DFT results

compound; symmetry; theory; result
hexagonal Li5Ni3N3; No. 189; DFT-r2SCAN; "plasma frequency 5.11 eV; rms Fermi velocity 6.14 ×10⁵ m/s; resistivity times mean free path 11.5 ×10⁻¹⁶ Ω m²; lowest plasma frequency 1.22 eV; highest plasma frequency 8.69 eV; resistivity times mean free path along best axis 3.98 ×10⁻¹⁶ Ω m²"
orthorhombic Zr2Rh5Ir; No. 55; DFT-r2SCAN; "plasma frequency 5.05 eV; rms Fermi velocity 4.44 ×10⁵ m/s; resistivity times mean free path 9.33 ×10⁻¹⁶ Ω m²; lowest plasma frequency 4.72 eV; highest plasma frequency 5.52 eV; resistivity times mean free path along best axis 8.08 ×10⁻¹⁶ Ω m²"
Y6IrZn5; Cmmm; DFT-r2SCAN; "plasma frequency 3.16 eV; rms Fermi velocity 3.71 ×10⁵ m/s; resistivity times mean free path 19.2 ×10⁻¹⁶ Ω m²; lowest plasma frequency 2.83 eV; highest plasma frequency 3.59 eV; resistivity times mean free path along best axis 15.2 ×10⁻¹⁶ Ω m²"
cubic Ba2Sr6IrPd; No. 225; DFT-r2SCAN; "plasma frequency 2.44 eV; rms Fermi velocity 4.00 ×10⁵ m/s; resistivity times mean free path 35.3 ×10⁻¹⁶ Ω m²; spin polarisation of current -26 %"
tetragonal DyFe2B2; No. 139; DFT-r2SCAN; "plasma frequency 3.56 eV; rms Fermi velocity 4.13 ×10⁵ m/s; resistivity times mean free path 19.1 ×10⁻¹⁶ Ω m²; lowest plasma frequency 3.32 eV; highest plasma frequency 4.00 eV; resistivity times mean free path along best axis 18.3 ×10⁻¹⁶ Ω m²"
Sc2Fe12P7; Pm; DFT-r2SCAN; "plasma frequency 1.19 eV; rms Fermi velocity 1.20 ×10⁵ m/s; lowest plasma frequency 0.98 eV; highest plasma frequency 1.31 eV"
tetragonal TiTaNi14; No. 123; DFT-r2SCAN; "plasma frequency 2.81 eV; rms Fermi velocity 2.18 ×10⁵ m/s; resistivity times mean free path 18.7 ×10⁻¹⁶ Ω m²; lowest plasma frequency 2.25 eV; highest plasma frequency 3.06 eV; resistivity times mean free path along best axis 17.2 ×10⁻¹⁶ Ω m²"
tetragonal Sc2NbGe2; No. 127; DFT-r2SCAN; "plasma frequency 2.13 eV; rms Fermi velocity 3.09 ×10⁵ m/s; resistivity times mean free path 35.0 ×10⁻¹⁶ Ω m²; lowest plasma frequency 1.11 eV; highest plasma frequency 2.49 eV; resistivity times mean free path along best axis 26.2 ×10⁻¹⁶ Ω m²"
rhombohedral EuZrAs2; No. 166; DFT-r2SCAN; "plasma frequency 1.92 eV; rms Fermi velocity 2.80 ×10⁵ m/s; resistivity times mean free path 41.8 ×10⁻¹⁶ Ω m²; lowest plasma frequency 1.33 eV; highest plasma frequency 2.16 eV; resistivity times mean free path along best axis 32.5 ×10⁻¹⁶ Ω m²"
orthorhombic YZnGa; No. 44; DFT-r2SCAN; "plasma frequency 4.88 eV; rms Fermi velocity 5.70 ×10⁵ m/s; resistivity times mean free path 12.6 ×10⁻¹⁶ Ω m²; lowest plasma frequency 4.19 eV; highest plasma frequency 5.72 eV; resistivity times mean free path along best axis 8.93 ×10⁻¹⁶ Ω m²"
monoclinic FeNi2Pd8; No. 12; DFT-r2SCAN; "plasma frequency 4.40 eV; rms Fermi velocity 3.77 ×10⁵ m/s; resistivity times mean free path 13.9 ×10⁻¹⁶ Ω m²; lowest plasma frequency 4.03 eV; highest plasma frequency 4.90 eV; resistivity times mean free path along best axis 12.8 ×10⁻¹⁶ Ω m²"
monoclinic YNp5P6; No. 12; DFT-r2SCAN; "plasma frequency 2.22 eV; rms Fermi velocity 4.42 ×10⁵ m/s; resistivity times mean free path 47.2 ×10⁻¹⁶ Ω m²; lowest plasma frequency 2.11 eV; highest plasma frequency 2.37 eV; resistivity times mean free path along best axis 40.3 ×10⁻¹⁶ Ω m²"
monoclinic Ag2AuZnGa; No. 11; DFT-r2SCAN; "plasma frequency 6.71 eV; rms Fermi velocity 10.1 ×10⁵ m/s; resistivity times mean free path 11.8 ×10⁻¹⁶ Ω m²; lowest plasma frequency 5.82 eV; highest plasma frequency 7.90 eV; resistivity times mean free path along best axis 8.84 ×10⁻¹⁶ Ω m²"
Sc4ON3; Pm-3m; DFT-r2SCAN; "plasma frequency 4.53 eV; rms Fermi velocity 7.28 ×10⁵ m/s; resistivity times mean free path 17.6 ×10⁻¹⁶ Ω m²"
Ag4Zn2F9; C2/c; DFT-r2SCAN; "plasma frequency 0.53 eV; rms Fermi velocity 0.52 ×10⁵ m/s; resistivity times mean free path 103 ×10⁻¹⁶ Ω m²; lowest plasma frequency 0.27 eV; highest plasma frequency 0.73 eV; resistivity times mean free path along best axis 57.5 ×10⁻¹⁶ Ω m²"
Y2Ru3IrGe4; P-4m2; DFT-r2SCAN; "plasma frequency 4.30 eV; rms Fermi velocity 5.52 ×10⁵ m/s; resistivity times mean free path 15.8 ×10⁻¹⁶ Ω m²; lowest plasma frequency 3.59 eV; highest plasma frequency 5.44 eV; resistivity times mean free path along best axis 10.6 ×10⁻¹⁶ Ω m²"